DFT results

optPBE-vdW run on monoclinic GaInSe2Te [Cm], under biaxial strain of -2.25% in the (001) plane finished: strain energy E_s = 9.047 meV atom⁻¹, average in-plane normal stress (+ tensile, − compressive) = -2.191 GPa
DFT-PBEsol run on orthorhombic Al3NPAs [Imm2], under biaxial strain of -2% in the (001) plane finished: strain energy E_s = 6.271 meV atom⁻¹, average in-plane normal stress (+ tensile, − compressive) = -2.937 GPa
PET-OMAD-S (machine-learned potential) run on tetragonal Mo8Cu [I4/mmm], +1.5% uniaxial deformation along [110], cell otherwise fixed finished: strain energy E_s = 3.242 meV atom⁻¹, uniaxial stress (tension positive) = 4.571 GPa
DFT-r2SCAN run on zincblende BP [F-43m], -3.6% uniaxial deformation along [001], cell otherwise fixed finished: strain energy E_s = 17.84 meV atom⁻¹, uniaxial stress (tension positive) = -13.61 GPa
MACE-MPA-0 (machine-learned potential) run on rhombohedral Pd3CdMgSi [R3m], uniaxial [1-100] strain of -1.6% finished: strain energy E_s = 1.787 meV atom⁻¹, uniaxial stress (tension positive) = -2.175 GPa
PET-OMAD-S (machine-learned potential) run on monoclinic In5Cu2Ag [Cm], -2.4% (001) biaxial strain, out-of-plane dimension fixed finished: strain energy E_s = 11.38 meV atom⁻¹, average in-plane normal stress (+ tensile, − compressive) = -4.042 GPa
DFT-r2SCAN run on orthorhombic Tl6Co5Mn [Cmmm], under biaxial strain of +1% in the (001) plane (remark: doubtful) finished: strain energy E_s = 0.914 meV atom⁻¹, average in-plane normal stress (+ tensile, − compressive) = 0.807 GPa
DFT-r2SCAN run on rhombohedral ordered In0.4Ga0.6As0.8Sb0.2 [R3m], +2% (0001) biaxial strain, out-of-plane dimension fixed finished: strain energy E_s = 8.809 meV atom⁻¹, average in-plane normal stress (+ tensile, − compressive) = 2.564 GPa
GFN1-xTB (tight binding) run on Pb4STe3 [P4/mmm], +1% uniaxial strain along [001] finished: strain energy E_s = 2.664 meV atom⁻¹, uniaxial stress (tension positive) = 2.921 GPa
DFT-r2SCAN run on rhombohedral GaN [R3m], +1.6% (0001) biaxial strain, out-of-plane dimension fixed finished: strain energy E_s = 8.723 meV atom⁻¹, average in-plane normal stress (+ tensile, − compressive) = 7.413 GPa
SevenNet-l3i5 (machine-learned potential) run on Rh4Sb4SeS3 [R3], -1.5% biaxial strain in the (0001) plane finished: strain energy E_s = 4.089 meV atom⁻¹, average in-plane normal stress (+ tensile, − compressive) = -2.268 GPa
GFN1-xTB (tight binding) run on orthorhombic GaAl5P5As [Pmm2], applied [001]–[010] shear of +2.25% finished: strain energy E_s = 1.579 meV atom⁻¹, shearing stress = 1.045 GPa
MACE-MPA-0 (machine-learned potential) run on cubic ordered K0.5Na0.5TaO3 [Fm-3m], under biaxial strain of -1.5% in the (001) plane finished: strain energy E_s = 8.311 meV atom⁻¹, average in-plane normal stress (+ tensile, − compressive) = -7.146 GPa
SOGGA run on wurtzite-stannite SnHgAg2Se4, uniaxial [010] strain of +3% finished: strain energy E_s = 2.746 meV atom⁻¹, uniaxial stress (tension positive) = 1.122 GPa
PET-OMAD-S (machine-learned potential) run on monoclinic VNbO5 [Cc], uniaxial [010] strain of +1% finished: strain energy E_s = 0.517 meV atom⁻¹, uniaxial stress (tension positive) = 1.388 GPa
HSE12s run on Li2RhGa [F-43m], -2.4% biaxial strain in the (001) plane (remark: doubtful) finished: strain energy E_s = 1.591 meV atom⁻¹